DFT results

At the DFT-r2SCAN level, hexagonal NiSe (P63/mmc) shows an average vibrational frequency of the nickel atoms of 156 cm-1 and an average vibrational frequency of the selenium atoms of 153 cm-1.

According to DFT-r2SCAN, Sn3AgCs (#107) has a mean atomic volume of 30.8 Å³ per atom.

According to r2SCAN+rVV10, P2/c ZnWO4(110) on Cmc21 BaZnF4(010) has an ideal work of separation of 0.640 J m-2, a smallest cross-interface atomic separation of 1.98 Å and an interfacial dipole of 0.697 eV.

At the DFT-r2SCAN level, InZn2La8 (#12) shows a Bader volume averaged over La sites of 30.7 Å³, a Bader volume averaged over Zn sites of 30.9 Å³ and a Bader volume averaged over In sites of 41.8 Å³.

At the DFT-r2SCAN level, Ca3Cu2Zn2P4 (P-3m1) (at 300 K) shows a frequency at which the normalised accumulated lattice thermal conductivity for 100 nm crystallites reaches 50% of 86 cm-1 and a frequency at which the normalised accumulated lattice thermal conductivity for 100 nm crystallites reaches 90% of 150 cm-1.

According to DFT-r2SCAN, BaB4O6F2 (Cc) has a mh* along b of 15 m_e and an effective mass of holes at 21° to the bc-plane normal of 21 m_e.

According to r2SCAN+U, CeKRb2F6 (#14) has an electric field gradient (EFG) Vzz at rubidium nuclei of -2.96 ×10²¹ V/m², a ηQ(Rb) of 0.79, a magnitude of the Rb quadrupole coupling constant of 9.56 MHz, a Rb NQR frequency ν_NQR (highest line) of 5.26 MHz, an electric field gradient (EFG) Vzz at potassium nuclei of -0.79 ×10²¹ V/m² and a ηQ(K) of 0.23.

According to DFT-r2SCAN, Co2La3Si3 (#11) has a single-crystal elastic constant C46 of 1.4 GPa.

At the DFT-r2SCAN level, InPt6Y (#123) shows an ωp of 4.40 eV, an rms Fermi velocity ⟨v_F²⟩^(1/2) of 4.05 ×10⁵ m/s, a figure of merit ρ0λ of 11.9 ×10⁻¹⁶ Ω m², a lowest Drude plasma frequency of 4.13 eV, a largest principal plasma frequency of 4.53 eV and a product of bulk resistivity and mean free path (ρ0λ) along the optimal axis of 11.5 ×10⁻¹⁶ Ω m².

At the DFT-r2SCAN level, LiCa2ReN4 (P21/m) shows a bulk modulus B of 96 GPa.

According to DFT-r2SCAN, CaZn2Al (Cmcm) has a computed VBM–CBM gap of 0.00 eV.

At the DFT-r2SCAN level, AgSn4P6O24 (#2) (temperature: 300 K) shows an upper cut-off frequency enclosing 50% of the integrated spectral thermal conductivity κ(ω) of 51 cm-1.

At the r2SCAN+rVV10 level, melt-quenched amorphous Si-Te-Ge (31 at.% Te and 27 at.% Ge, balance Si) (remark: a learned potential made the glass; its conductivities tend to be high) shows a Cahill-Pohl minimum thermal conductivity at 300 K of 0.48 W/mK, a high-temperature limit of the Cahill-Pohl minimum thermal conductivity of 0.50 W/mK, a longitudinal wave velocity of 3.73 km/s and a shear-wave velocity VS of 2.16 km/s.

According to DFT-r2SCAN, Cr6CeS8 (#148) has an electric field gradient (EFG) Vzz at chromium nuclei of -2.47 ×10²¹ V/m², a ηQ(Cr) of 0.23, a magnitude of the Cr quadrupole coupling constant of 8.96 MHz and a Cr NQR frequency ν_NQR (highest line) of 4.52 MHz.

According to DFT-r2SCAN, Zn4RhNi2 (#139) has a distance between the nearest nickel and zinc atoms of 2.49 Å and a distance between the nearest rhodium and zinc atoms of 2.49 Å.

According to DFT-r2SCAN, InRhLi2 (#216) has an average partial charge on lithium by Bader partitioning of 0.85 e, an average partial charge on rhodium by Bader partitioning of -1.45 e and an average partial charge on indium by Bader partitioning of -0.24 e.

According to DFT-r2SCAN, CaZnO2 (Pnma) has a √⟨u_a²⟩ of O at 298 K of 0.090 Å, an rms vibrational amplitude of O in the b direction at 298 K of 0.079 Å and a r.m.s. amplitude of thermal vibration of O along the c-axis at T = 298 K of 0.079 Å.

According to DFT-r2SCAN, Ba3Al on an a-ZrO2 substrate (remark: a learned potential made the glass) has a metal work function after separation from the dielectric of 2.39 eV.

At the DFT-r2SCAN level, CaCrCoP2 (I-4m2) shows a partial DOS of Ca 3d states at EF per eV and Ca atom of 0.19, a partial DOS of Cr 3d states at EF per eV and Cr atom of 0.52, a partial DOS of Co 3d states at EF per eV and Co atom of 0.79 and a partial DOS of P 3p states at EF per eV and P atom of 0.23.

At the DFT-PBEsol level, CdBe4Te5 (#119) shows an εs of 9.5.

At the DFT-r2SCAN level, RbPtP2O8 (#147) shows a net magnetic moment μ of 0.08 μB/atom.

According to r2SCAN+D3(BJ), LaHBrI (#160) (at 0.5 gigapascals) has a computed minimum vertical band gap of 3.691 eV.

According to SCAN, TaW3Se7Te (P3m1) has a mean density of states in a window of roughly ±0.4 eV centred on EF of 0.246 states/eV per atom.

According to DFT-r2SCAN, Ca5Pd2Sb (I4/mcm) has an electron occupation of the 4d subshell per palladium atom of 9.7, an occupied Pd 4d band center relative to the Fermi level of -2.96 eV, an electron occupation of the 5s subshell per antimony atom of 1.8, an occupied Sb 5s band center relative to the Fermi level of -9.48 eV, an electron occupation of the 5p subshell per antimony atom of 4.9 and an occupied Sb 5p band center relative to the Fermi level of -2.64 eV.